DFT results

Fe₃Pt (space group Pm-3n, No. 223); r²SCAN; E_form: -0.21 eV/atom
Pd₃Pt₂Cu (space group P4/mmm, No. 123); r²SCAN; bulk modulus: 208 GPa
Ca2Pd3Al (space group R-3m); r2SCAN+rVV10; calculated density: 6.34 g/cm³; decomposition energy (negative if stable): -38 meV per atom; cohesive energy per atom: 4.39 eV/atom; total density of states (TDOS) at EF: 0.41 per eV per atom
4H-SiC, vacancy–boron complex (V_Si–B_C); r²SCAN (remark: B_C–v_Si(-1) can rearrange into a lower defect; B_C–v_Si(-2) can rearrange into a lower defect; B_C–v_Si can rearrange into a lower defect); (−/2−) double acceptor level above the valence band: 1.98 eV
Ti₃Te₂Se₂ (space group C2/m, No. 12); r²SCAN; absolute local spin moment on Ti including SOC: 0.76 Bohr magnetons; net spin magnetisation including spin-orbit coupling: 0.95 μB per formula unit
Rb₂HfO₂(OH)₂ (space group C2/m, No. 12); r²SCAN; average volume of rubidium atoms by Bader partitioning: 23.8 Å³; average volume of hafnium atoms by Bader partitioning: 10.1 Å³; average volume of oxygen atoms by Bader partitioning: 16.8 Å³; average volume of hydrogen atoms by Bader partitioning: 2.5 Å³
BaAu₂SiSeS₃ (space group P1, No. 1); r2SCAN+rVV10 and r2SCAN (remark: signs depend on the cell's orientation); piezoelectric stress coefficient e21: -0.04 C m⁻²; piezoelectric stress coefficient e22: 0.06 C m⁻²; piezoelectric stress coefficient e23: 0.03 C m⁻²; piezoelectric stress coefficient e24: 0.02 C m⁻²; piezoelectric stress coefficient e25: -0.07 C m⁻²; piezoelectric stress coefficient e26: 0.08 C m⁻²
MgGeSiO₅ (space group C2/c, No. 15); r²SCAN; occupation n_4s per Ge atom: 0.5; band center ε_4s − E_VBM of occupied Ge states: -8.38 eV; occupation n_4p per Ge atom: 1.0; band center ε_4p − E_VBM of occupied Ge states: -5.35 eV; occupation n_3p per Si atom: 0.9; band center ε_3p − E_VBM of occupied Si states: -4.49 eV